First-principles data

GGA-PBEsol predicts that Ni$_{2}$MnCu in #15 (remark: not the ground state; doubtful: the cell and its end members may not have kept one structure) has an energy of mixing from NiCu and NiMn in the Pmmn structure of 38.79 meV/atom.